Simulation summary

crystal  symmetry  case  theory  remark  result
Pb3SiO  Pm-3m  -  MACE-MPA-0 (machine-learned potential)  -  min. optical phonon freq. at Γ (imag. as negative) -90.06 cm-1
InGeTe3  R-3, no. 148  free holes  r2SCAN+SOC  The undoped crystal's own electrons and holes change the coefficient by 10 μV/K or more up to 10¹⁹ per cm³ at 900 K, and the second set's often at heavier doping and lower temperature too. Those values hang on the gap, and on giving electrons and holes the same relaxation time. r2SCAN usually makes a gap too narrow. HSE06 gives these bands a gap of 0.95 eV  Seebeck coefficient at 300 K and a carrier concentration of 1e+18 cm⁻³ 434 μV/K; Seebeck coefficient at 300 K and a carrier concentration of 1e+19 cm⁻³ 245 μV/K; Seebeck coefficient at 300 K and a carrier concentration of 1e+20 cm⁻³ 116 μV/K; Seebeck coefficient at 300 K and a carrier concentration of 1e+21 cm⁻³ 56 μV/K
Sc2Pt2InAl3  Cm  -  r2SCAN  -  scandium 3d occupation number per atom 1.8; scandium 3d band centre (filled states only, Fermi level at zero) -2.02 eV; platinum 5d occupation number per atom 9.0; platinum 5d band centre (filled states only, Fermi level at zero) -4.12 eV; indium 5s occupation number per atom 1.1; indium 5s band centre (filled states only, Fermi level at zero) -6.29 eV
Mg3Ag7In2  I4/mmm, no. 139  -  r2SCAN  -  wavelength of the dip in reflectivity 650 nm; reflectance at the local minimum of the reflection spectrum 51 %
Hg3S2Se  Cmc21, no. 36  -  PBEsol  -  volume 26 Å^3/atom
Sc2O2Se  P-3m1, no. 164  -  HSE06  doubtful: it includes the strain energy of another functional's geometry  formation energy -3.2 eV per atom
CsNi2F6  Fd-3m, no. 227  -  r2SCAN+U  -  shear modulus 33.6 GPa; Young's modulus 86.7 GPa; Poisson ratio (ν) 0.29; density 4.62 g/cm3; hydrostatic bulk modulus 69.1 GPa; A^U 0.00
Ca10Cr6BO26  P-1  -  r2SCAN  -  density 3.35 g/cm3; energy above the convex hull of competing phases 33 meV per atom; E_coh per atom 5.56 eV per atom; density of states at the Fermi level 0.22 per eV per atom
Cu2BeGeS4  I-42m, no. 121  -  r2SCAN+rVV10  -  shear modulus 44 GPa; Young's modulus 113 GPa
Mg2Ni3Ir  P63/mmc, no. 194  -  r2SCAN  -  nickel 3d occupation number per atom 8.9; nickel 3d band centre (filled states only, Fermi level at zero) -2.08 eV; iridium 5d occupation number per atom 8.4; iridium 5d band centre (filled states only, Fermi level at zero) -3.20 eV
Ba2Ir5B4  Fmmm, no. 69  -  PBEsol with the coupling to phonons  -  Sommerfeld coefficient 16.24 mJ/(mol K²)
cubic perovskite strontium metasilicate  -  point defect Er_Sr, 1 out of 8  PBEsol  doubtful  M_tot per cell 2.387 Bohr magnetons; largest atomic spin magnetic moment 2.366 Bohr magnetons
SrPd2Sb2  P4/nmm  (001) surface, ending in Sr over Sb  r2SCAN  -  WF 2.0 eV
La5CuIn4  P4/mmm, no. 123  -  r2SCAN  -  bare plasma frequency ω_pl 3.19 eV; √⟨v_F²⟩ 3.78 ×10⁵ m/s; ρλ 23.1 ×10⁻¹⁶ Ω m²; lowest plasma frequency ω_p 3.03 eV; maximum Drude plasma frequency 3.26 eV; figure of merit ρλ along the optimal transport axis 20.9 ×10⁻¹⁶ Ω m²
MnNi2Pt8  C2/m, no. 12  -  r2SCAN  -  avg. Bader charge (Mn) 1.11 e; avg. Bader charge (Ni) 0.50 e; avg. Bader charge (Pt) -0.27 e
Ni3ZnAl6  P-3m1, no. 164  -  r2SCAN  -  K_0 131 GPa
α-BaZrP2O8  -  -  HSE06  -  computed smallest direct gap 6.171 eV
SrEuNiO2Br2  I4mm, no. 107  -  r2SCAN+U  -  ratio of bulk to shear moduli (K/G) 1.35; longitudinal speed of sound 3.63 km/s; shear wave velocity 2.21 km/s; v_m 2.44 km/s; Debye temperature (Θ_D) 270 K; glass limit of κ_lat 0.62 W m⁻¹ K⁻¹
Rb2Co(H2P2O7)2·2H2O  P-1, no. 2  -  HSE06  -  largest unsigned sphere-projected magnetic moment among cobalt sites 2.66 Bohr magnetons
In4Al3P6Sb  R3m, no. 160  -  vdW-DF2  -  min. optical phonon freq. at Γ (imag. as negative) 31.42 cm-1
Sr4AlMoO8  Cmmm, no. 65  -  r2SCAN+U shifted to the HSE06 gap  -  n_∞ 2.07; electronic dielectric constant 4.30; RI at 589 nm 2.18; long-wavelength birefringence 0.055; birefringence Δn at 589 nm 0.109; absorption threshold for vertical transitions at α = 1 μm⁻¹ 2.25 eV
Ba4GaNb3O12  Im-3m, no. 229  -  r2SCAN  metallic, and in good metals electrons carry most of the heat  ratio of bulk to shear moduli (K/G) 1.94; longitudinal speed of sound 6.64 km/s; shear wave velocity 3.67 km/s; v_m 4.09 km/s; Debye temperature (Θ_D) 511 K; glass limit of κ_lat 1.4 W m⁻¹ K⁻¹
dimagnesium carbide (Mg2C)  Fm-3m, no. 225  -  PET-OMat-S (machine-learned potential)  -  formation energy 0.2 eV per atom
Ca2Cu3TaO6  C2/m, no. 12  -  HSE06  -  computed band gap E_g 3.3 eV